orthorhombic CuIn3Bi3 [Fmm2, #42]
functional: r2SCAN meta-GGA
volume: 26.4 Å³ per atom

rhombohedral cesium dichloroiodide (CsICl2) [R-3m, #166]
functional: r²SCAN+rVV10
mean on site force constant (Cs): 22 N/m
mean on site force constant (I): 83 N/m
mean on site force constant (Cl): 54 N/m

monoclinic HfSn2NbS8 [C2/m, #12]
functional: PET-OMAD-S (machine-learned potential)
remark: without LO-TO splitting
highest zone-center phonon frequency: 333 cm⁻¹

Mn5PtAs2 [I4/mmm]
functional: r²SCAN+rVV10
density: 8.30 g/cm³
energy above competing phases: 21 meV/atom
cohesive energy: 4.15 eV/atom
states at Fermi level: 0.43 per eV per atom

(100) triclinic TaW surface [P-1, #2], d_slab = 10.5 Å
functional: HSE06 hybrid DFT
density of states within about 0.2 eV of the Fermi level: 0.751 states/eV per atom

tetragonal Sn3SbTe4 [I4/mmm, #139]
functional: r²SCAN+rVV10
colour CIELAB (L*): 89
colour CIELAB (a*): 3
colour CIELAB (b*): 0.00
colour CIELAB (C*): 3

WPt [Pmma], (100) surface
functional: r2SCAN meta-GGA
work function: 5.28 eV

PbHg2Se2Te [Immm]
functional: DFT-LDA
density of states within about 0.2 eV of the Fermi level: 0.299 states/eV per atom